LaAgSnTe<sub>3</sub> in #11 / r2SCAN with spin–orbit coupling (remark: The undoped crystal's own electrons and holes change the coefficient by 10 μV/K or more up to 10¹⁸ per cm³ at 900 K, and the second set's often at heavier doping and lower temperature too. Those values hang on the gap, and on giving electrons and holes the same relaxation time. r2SCAN usually makes a gap too narrow. HSE06 gives these bands a gap of 1.11 eV) / σ/τ (undoped, 600 K) 0.00056 ×10¹⁸ per Ω m s / σ/τ (undoped, 900 K) 0.020 ×10¹⁸ per Ω m s
Si<sub>2</sub>BAs in #122 / HSE06 with spin–orbit coupling / ratio of a-axis electrical conductivity to relaxation time at 300 K without doping 2.6e-05 ×10¹⁸ per Ω m s / ratio of a-axis electrical conductivity to relaxation time at 600 K without doping 0.027 ×10¹⁸ per Ω m s / ratio of a-axis electrical conductivity to relaxation time at 900 K without doping 0.36 ×10¹⁸ per Ω m s / undoped electrical conductivity over relaxation time along the c axis at 300 K 9.6e-06 ×10¹⁸ per Ω m s / undoped electrical conductivity over relaxation time along the c axis at 600 K 0.010 ×10¹⁸ per Ω m s / undoped electrical conductivity over relaxation time along the c axis at 900 K 0.14 ×10¹⁸ per Ω m s
Cd<sub>2</sub>ZnO<sub>3</sub> in #44 / r2SCAN with spin–orbit coupling (remark: The undoped crystal's own electrons and holes change the coefficient by 10 μV/K or more up to 10¹⁸ per cm³ at 300 K, up to 10²⁰ at 600 K and up to 10²⁰ at 900 K, and the second set's often at heavier doping and lower temperature too. Those values, of which some even have their sign reversed, hang on the gap, and on giving electrons and holes the same relaxation time. r2SCAN usually makes a gap too narrow. HSE06 gives these bands a gap of 1.25 eV) / undoped electrical conductivity over relaxation time along the c axis at 300 K 0.033 ×10¹⁸ per Ω m s / undoped electrical conductivity over relaxation time along the c axis at 600 K 0.63 ×10¹⁸ per Ω m s / undoped electrical conductivity over relaxation time along the c axis at 900 K 2.0 ×10¹⁸ per Ω m s
Cu<sub>2</sub>CdO<sub>4</sub> in #141 / r2SCAN with spin–orbit coupling (remark: The undoped crystal's own electrons and holes change the coefficient by 10 μV/K or more up to 10¹⁹ per cm³ at 600 K and up to 10²⁰ at 900 K, and the second set's often at heavier doping and lower temperature too. Those values, of which some even have their sign reversed, hang on the gap, and on giving electrons and holes the same relaxation time. r2SCAN usually makes a gap too narrow. HSE06 gives these bands a gap of 2.40 eV) / σ/τ (undoped, 600 K) 0.012 ×10¹⁸ per Ω m s / σ/τ (undoped, 900 K) 0.27 ×10¹⁸ per Ω m s
Ag<sub>2</sub>GeS<sub>3</sub> in #9 / r2SCAN with spin–orbit coupling (remark: The undoped crystal's own electrons and holes change the coefficient by 10 μV/K or more up to 10¹⁹ per cm³ at 900 K, and the second set's often at heavier doping and lower temperature too. Those values, of which some even have their sign reversed, hang on the gap, and on giving electrons and holes the same relaxation time. r2SCAN usually makes a gap too narrow. HSE06 gives these bands a gap of 1.54 eV) / σ/τ (undoped, 600 K) 0.0017 ×10¹⁸ per Ω m s / σ/τ (undoped, 900 K) 0.050 ×10¹⁸ per Ω m s
NaNiIO<sub>6</sub> in #149 / r2SCAN with spin–orbit coupling (remark: The holes are so heavy that they may hop rather than move in bands, which the calculation assumes) / σ/τ (undoped, 900 K) 0.00027 ×10¹⁸ per Ω m s
Ag2HgSnTe2S2 in C2 / r2SCAN with spin–orbit coupling (remark: The undoped crystal's own electrons and holes change the coefficient by 10 μV/K or more up to 10¹⁸ per cm³ at 300 K, up to 10¹⁹ at 600 K and up to 10²⁰ at 900 K, and the second set's often at heavier doping and lower temperature too. Those values, of which some even have their sign reversed, hang on the gap, and on giving electrons and holes the same relaxation time. r2SCAN usually makes a gap too narrow. HSE06 gives these bands a gap of 0.58 eV) / intrinsic conductivity per relaxation time σ/τ at 300 K along the least conductive axis 0.026 ×10¹⁸ per Ω m s / intrinsic conductivity per relaxation time σ/τ at 600 K along the least conductive axis 0.41 ×10¹⁸ per Ω m s / intrinsic conductivity per relaxation time σ/τ at 900 K along the least conductive axis 1.4 ×10¹⁸ per Ω m s
CaBi2O4 in Imma / HSE06 with spin–orbit coupling / σ/τ (undoped, 900 K) 5.3e-05 ×10¹⁸ per Ω m s
Hf2Pt2GaSb in I-42d / HSE06 with spin–orbit coupling / σ/τ (undoped, 600 K) 6.3e-05 ×10¹⁸ per Ω m s / σ/τ (undoped, 900 K) 0.0059 ×10¹⁸ per Ω m s
HfTi<sub>2</sub>Pt<sub>4</sub>Sb<sub>4</sub> in #121 / r2SCAN with spin–orbit coupling (remark: The undoped crystal's own electrons and holes change the coefficient by 10 μV/K or more up to 10¹⁹ per cm³ at 900 K, and the second set's often at heavier doping and lower temperature too. Those values hang on the gap, and on giving electrons and holes the same relaxation time. HSE06 gives these bands a gap of 1.36 eV) / ratio of a-axis electrical conductivity to relaxation time at 600 K without doping 0.00086 ×10¹⁸ per Ω m s / ratio of a-axis electrical conductivity to relaxation time at 900 K without doping 0.033 ×10¹⁸ per Ω m s / undoped electrical conductivity over relaxation time along the c axis at 600 K 0.0015 ×10¹⁸ per Ω m s / undoped electrical conductivity over relaxation time along the c axis at 900 K 0.053 ×10¹⁸ per Ω m s
GaGeAsS in #156 / HSE06 with spin–orbit coupling / ratio of a-axis electrical conductivity to relaxation time at 900 K without doping 0.00070 ×10¹⁸ per Ω m s / undoped electrical conductivity over relaxation time along the c axis at 900 K 0.0014 ×10¹⁸ per Ω m s
Sc<sub>3</sub>IrC<sub>4</sub> in #71 / r2SCAN with spin–orbit coupling (remark: The undoped crystal's own electrons and holes change the coefficient by 10 μV/K or more up to 10²¹ per cm³ at 300 K, up to 10²¹ at 600 K and up to 10²¹ at 900 K, and the second set's often at heavier doping and lower temperature too. Those values hang on the overlap, and on giving electrons and holes the same relaxation time. r2SCAN can close a real gap) / ratio of a-axis electrical conductivity to relaxation time at 300 K without doping 300 ×10¹⁸ per Ω m s / ratio of a-axis electrical conductivity to relaxation time at 600 K without doping 300 ×10¹⁸ per Ω m s / ratio of a-axis electrical conductivity to relaxation time at 900 K without doping 300 ×10¹⁸ per Ω m s / undoped electrical conductivity over relaxation time along the b axis at 300 K 390 ×10¹⁸ per Ω m s / undoped electrical conductivity over relaxation time along the b axis at 600 K 380 ×10¹⁸ per Ω m s / undoped electrical conductivity over relaxation time along the b axis at 900 K 380 ×10¹⁸ per Ω m s
WGe2 in I4/mmm / HSE06 with spin–orbit coupling / σ/τ (undoped, 300 K) 140 ×10¹⁸ per Ω m s / σ/τ (undoped, 600 K) 150 ×10¹⁸ per Ω m s / σ/τ (undoped, 900 K) 160 ×10¹⁸ per Ω m s
Hg<sub>3</sub>Te<sub>2</sub>S in #36 / r2SCAN with spin–orbit coupling (remark: The undoped crystal's own electrons and holes change the coefficient by 10 μV/K or more up to 10¹⁹ per cm³ at 300 K, up to 10²⁰ at 600 K and up to 10²⁰ at 900 K, and the second set's often at heavier doping and lower temperature too. Those values, of which some even have their sign reversed, hang on the gap, and on giving electrons and holes the same relaxation time. r2SCAN usually makes a gap too narrow) / undoped electrical conductivity over relaxation time along the c axis at 300 K 0.57 ×10¹⁸ per Ω m s / undoped electrical conductivity over relaxation time along the c axis at 600 K 1.8 ×10¹⁸ per Ω m s / undoped electrical conductivity over relaxation time along the c axis at 900 K 3.2 ×10¹⁸ per Ω m s
TeSe3O in P1 / r2SCAN with spin–orbit coupling (remark: The undoped crystal's own electrons and holes change the coefficient by 10 μV/K or more up to 10¹⁸ per cm³ at 900 K, and the second set's often at heavier doping and lower temperature too. Those values hang on the gap, and on giving electrons and holes the same relaxation time. r2SCAN usually makes a gap too narrow. HSE06 gives these bands a gap of 1.70 eV) / largest principal value of the undoped σ/τ tensor at 600 K 5.2e-05 ×10¹⁸ per Ω m s / largest principal value of the undoped σ/τ tensor at 900 K 0.0052 ×10¹⁸ per Ω m s / intrinsic conductivity per relaxation time σ/τ at 600 K along the second most conductive axis 3.1e-05 ×10¹⁸ per Ω m s / intrinsic conductivity per relaxation time σ/τ at 900 K along the second most conductive axis 0.0033 ×10¹⁸ per Ω m s / intrinsic conductivity per relaxation time σ/τ at 600 K along the least conductive axis 2.3e-05 ×10¹⁸ per Ω m s / intrinsic conductivity per relaxation time σ/τ at 900 K along the least conductive axis 0.0022 ×10¹⁸ per Ω m s
Be<sub>2</sub>Si<sub>2</sub>AsP<sub>3</sub> in #5 / r2SCAN with spin–orbit coupling / largest principal value of the undoped σ/τ tensor at 600 K 3.5e-05 ×10¹⁸ per Ω m s / largest principal value of the undoped σ/τ tensor at 900 K 0.0041 ×10¹⁸ per Ω m s / intrinsic conductivity per relaxation time σ/τ at 600 K along the second most conductive axis 2.5e-05 ×10¹⁸ per Ω m s / intrinsic conductivity per relaxation time σ/τ at 900 K along the second most conductive axis 0.0034 ×10¹⁸ per Ω m s / intrinsic conductivity per relaxation time σ/τ at 600 K along the least conductive axis 2.3e-05 ×10¹⁸ per Ω m s / intrinsic conductivity per relaxation time σ/τ at 900 K along the least conductive axis 0.0032 ×10¹⁸ per Ω m s
BaAg2GeS4 in I-42m / HSE06 with spin–orbit coupling / ratio of a-axis electrical conductivity to relaxation time at 900 K without doping 0.00012 ×10¹⁸ per Ω m s / undoped electrical conductivity over relaxation time along the c axis at 900 K 7.3e-05 ×10¹⁸ per Ω m s
LiPrGe in #189 / r2SCAN with spin–orbit coupling (remark: The undoped crystal's own electrons and holes change the coefficient by 10 μV/K or more up to 10²⁰ per cm³ at 300 K, up to 10²⁰ at 600 K and up to 10²¹ at 900 K, and the second set's often at heavier doping and lower temperature too. Those values, of which some even have their sign reversed, hang on the overlap, and on giving electrons and holes the same relaxation time. r2SCAN can close a real gap. In the DFT code and without spin-orbit coupling, HSE06 gives these bands no gap) / σ/τ (undoped, 300 K) 4.6 ×10¹⁸ per Ω m s / σ/τ (undoped, 600 K) 9.9 ×10¹⁸ per Ω m s / σ/τ (undoped, 900 K) 16 ×10¹⁸ per Ω m s
famatinite Cu<sub>3</sub>SbS<sub>4</sub> in #121 / HSE06 with spin–orbit coupling / σ/τ (undoped, 300 K) 0.00060 ×10¹⁸ per Ω m s / σ/τ (undoped, 600 K) 0.12 ×10¹⁸ per Ω m s / σ/τ (undoped, 900 K) 0.93 ×10¹⁸ per Ω m s
Sr3Ca3SnS8 in R-3m / r2SCAN with spin–orbit coupling / σ/τ (undoped, 900 K) 0.00076 ×10¹⁸ per Ω m s
chalcopyrite AgGaTe<sub>2</sub> / r2SCAN with spin–orbit coupling (remark: The undoped crystal's own electrons and holes change the coefficient by 10 μV/K or more up to 10¹⁸ per cm³ at 900 K, and the second set's often at heavier doping and lower temperature too. Those values hang on the gap, and on giving electrons and holes the same relaxation time. r2SCAN usually makes a gap too narrow. HSE06 gives these bands a gap of 1.05 eV) / σ/τ (undoped, 600 K) 0.0053 ×10¹⁸ per Ω m s / σ/τ (undoped, 900 K) 0.074 ×10¹⁸ per Ω m s
Ba<sub>3</sub>Sr<sub>2</sub>CaTe<sub>6</sub> in #12 / HSE06 with spin–orbit coupling / σ/τ (undoped, 900 K) 3.3e-05 ×10¹⁸ per Ω m s
Sc<sub>2</sub>Ir<sub>5</sub>SiB<sub>2</sub> in #127 / r2SCAN with spin–orbit coupling (remark: The undoped crystal's own electrons and holes change the coefficient by 10 μV/K or more up to 10²¹ per cm³ at 300 K, up to 10²¹ at 600 K and up to 10²¹ at 900 K, and the second set's often at heavier doping and lower temperature too. Those values, of which some even have their sign reversed, hang on the overlap, and on giving electrons and holes the same relaxation time. r2SCAN can close a real gap. HSE06 gives these bands no gap) / ratio of a-axis electrical conductivity to relaxation time at 300 K without doping 62 ×10¹⁸ per Ω m s / ratio of a-axis electrical conductivity to relaxation time at 600 K without doping 61 ×10¹⁸ per Ω m s / ratio of a-axis electrical conductivity to relaxation time at 900 K without doping 60 ×10¹⁸ per Ω m s / undoped electrical conductivity over relaxation time along the c axis at 300 K 470 ×10¹⁸ per Ω m s / undoped electrical conductivity over relaxation time along the c axis at 600 K 450 ×10¹⁸ per Ω m s / undoped electrical conductivity over relaxation time along the c axis at 900 K 450 ×10¹⁸ per Ω m s
BaSr<sub>3</sub>Ge<sub>2</sub> in #26 / HSE06 with spin–orbit coupling / undoped electrical conductivity over relaxation time along the c axis at 300 K 2e-05 ×10¹⁸ per Ω m s / undoped electrical conductivity over relaxation time along the c axis at 600 K 0.011 ×10¹⁸ per Ω m s / undoped electrical conductivity over relaxation time along the c axis at 900 K 0.13 ×10¹⁸ per Ω m s